- L12 MnNi₃: MACE-MPA-0 (machine-learned potential) lowest optical phonon frequency at Γ (imaginary shown as negative) 192.2 cm-1
- Br6 Np1 Tl1 (R3̄): HSE06 hybrid DFT calculated Eg^dir 1.51 eV
- C1 Cl1 F3 (Cmc2₁): HSE06+D3 crystal density 2.055 g/cc, ⟨dNN⟩ 1.414 Å
- Ag2 Ba3 In4 (C2/m): r2SCAN meta-GGA shear modulus 17.8 GPa, elastic modulus 45.0 GPa, lateral contraction ratio ν 0.26, crystal density 6.30 g/cc, inverse volume compressibility 29.6 GPa, AU 0.58
- As1 Bi3 S3 Te3 (Cm): rev-vdW-DF2 formation energy -0.22 eV atom⁻¹
- CaBeB2O5 (P21/c), electrons: HSE06 with spin–orbit coupling Seebeck coefficient S at T = 600 K and doping concentration 1e+18 cm⁻³ -556 μV/K, Seebeck coefficient S at T = 600 K and doping concentration 1e+19 cm⁻³ -359 μV/K, Seebeck coefficient S at T = 600 K and doping concentration 1e+20 cm⁻³ -178 μV/K, Seebeck coefficient S at T = 600 K and doping concentration 1e+21 cm⁻³ -71 μV/K
- C3 Co1 N3 Sr3 (P6₃/m): r2SCAN meta-GGA single-crystal elastic constant C11 114 GPa, single-crystal elastic constant C12 68.0 GPa, single-crystal elastic constant C13 23.9 GPa, single-crystal elastic constant C33 139 GPa, single-crystal elastic constant C44 21.8 GPa
- Y3ScO6 (Cmc21), Zr on Y's site, site 8b at 0.2 0.39 0.05: HSE06 hybrid DFT donor level (0/1+) above Ev 4.79 eV, donor level (0/1+) below Ec 0.60 eV, acceptor level (1-/0) above Ev 5.26 eV
- As3 Ga1 La2 Rh4 (P4̄m2): r2SCAN meta-GGA ρλ along the worst axis 70.8 ×10⁻¹⁶ Ω m²
- K1 Po4 Te3 (Pm3̄m): r²SCAN, from the optical spectrum intraband plasma frequency 8.75 eV
- Ag2U3S8 (C2/m): HSE06 hybrid DFT calculated Eg^dir 0.42 eV
- TaW (Pm-3m): r2SCAN meta-GGA calculated energy gap 0.00 eV
- beta1-NiZn (P4/mmm): r²SCAN+rVV10 crystal density 9.02 g/cc, atomisation energy per atom 3.56 eV atom⁻¹, electronic density of states at the Fermi level N(EF) 0.27 per eV per atom
- beryllium silicon nitride (010) (Pna2₁)/boron phosphide (110) (F4̄3m) stack: r²SCAN+rVV10 interfacial work of separation 2.10 J m-2, shortest distance across the interface 1.60 Å, interface dipole -1.14 eV
- Ca1 Mo1 O6 Se1 (P1̄): r2SCAN meta-GGA single-crystal elastic constant C24 4.4 GPa, single-crystal elastic constant C25 -1.7 GPa, single-crystal elastic constant C26 0.7 GPa, single-crystal elastic constant C34 3.8 GPa, single-crystal elastic constant C35 -11.5 GPa, single-crystal elastic constant C36 2.6 GPa
- Hf1 Mn1 S5 Sr2 (Cmc2₁): r2SCAN meta-GGA Pugh's ratio B/G 1.67, vl 4.17 km s⁻¹, transverse speed of sound 2.41 km s⁻¹, average speed of sound 2.67 km s⁻¹, T_Debye 279 K, minimum lattice thermal conductivity 0.61 W m-1 K-1
- Ni1 Pd1 Y2 (P2₁/m): r2SCAN meta-GGA 450 nm reflectance 53 %, 550 nm reflectance 53 %, 633 nm reflectance 57 %, 650 nm reflectance 58 %
- Ba1 Se4 Sr1 Ti1 (P2₁/m), free carriers (electrons): r²SCAN with spin–orbit coupling peak τ-scaled power factor σS²/τ at 300 K 7.6 ×10¹⁰ W/(m K² s), peak τ-scaled power factor σS²/τ at 600 K 12 ×10¹⁰ W/(m K² s), peak τ-scaled power factor σS²/τ at 900 K 14 ×10¹⁰ W/(m K² s)
- As1 La4 N1 Se2 (P2/m): r²SCAN+rVV10 shear modulus 44.8 GPa, elastic modulus 114 GPa, lateral contraction ratio ν 0.27, crystal density 6.42 g/cc, inverse volume compressibility 82.4 GPa, AU 0.98
- Na2PdH2F8 (C2/m): r2SCAN meta-GGA energy spacing of the two uppermost valence bands 0.03 eV
- B4 Nb1 Ta1 W2 (Pmm2): r2SCAN meta-GGA real permittivity ε′ at 633 nm -2.1, imaginary permittivity ε″ at 633 nm 17
- Ba1 Cr2 In1 O8 (P3̄): r²SCAN+U crystal density 4.38 g/cc
- C2 Cr1 La2 (P4₂/mnm): r²SCAN with spin–orbit coupling magneto-crystalline anisotropy energy density K_MCA 0.37 MJ/m³, MAE 0.20 meV per magnetic atom, magnetic polarization J (spin only) 0.13 T
- Cu6 O8 Ti1 (I422): r²SCAN+U (remark: without scattering by spins) lattice thermal conductivity along the a axis at 300 K from the Boltzmann transport equation with r2SCAN+U 6.71 W m-1 K-1, b-axis κL at 300 K from the phonon BTE with r2SCAN+U 6.71 W m-1 K-1, κL along c at 300 K (r2SCAN+U, phonon BTE) 6.74 W m-1 K-1, largest eigenvalue of κ_lat (r2SCAN+U, phonon BTE, T = 300 K) 6.74 W m-1 K-1, r2SCAN+U BTE mean phonon thermal conductivity at 300 K neglecting phonon-isotope scattering 6.83 W m-1 K-1
- Be1 S4 Zn3 (R3m): r2SCAN meta-GGA frequency of the strongest IR mode 392 cm-1, integrated IR intensity (strongest peak) 1105 km/mol, total infrared absorption intensity 2980 km/mol, maximum polar-mode LO frequency ωLO 621 cm-1
- In1 Pa1 Pt6 (P4/mmm): r2SCAN meta-GGA average Pa Bader charge 1.96 e, average Pt Bader charge -0.51 e, average In Bader charge 1.08 e
- Au1 Pd1 Sb1 (P2₁3): OFR2 calculated energy gap 0.00 eV
- zircon-type ZrSiO₄, Se interstitial: r²SCAN, against HSE06's band edges donor energy level below the bottom of the conduction band 3.79 eV, acceptor transition level relative to the valence band maximum 4.06 eV, ionization energy of the deepest defect level, measured from the nearer band edge 2.65 eV
- As2 Cu1 La1 Pd1 (I4̄m2): r2SCAN meta-GGA interband ε2 at 3 eV 12, interband ε2 at 5 eV 9.0
- Sc4SnS2 (Cmcm): Meep, on r²SCAN wire-grid PER at 365 nm 20.7 dB, wire-grid transmittance T at λ = 365 nm 64 %
- Ca1 Ga4 Mg2 (C2/c): r2SCAN meta-GGA 450 nm reflectance 59 %, 550 nm reflectance 58 %, 633 nm reflectance 57 %, 650 nm reflectance 58 %
- copper monotelluride (001) (Pmmn)/gallium germanium telluride (0001) (R3̄m) stack: r²SCAN+rVV10 (remark: this method failed a lab check: work of separation) interfacial work of separation 0.24 J m-2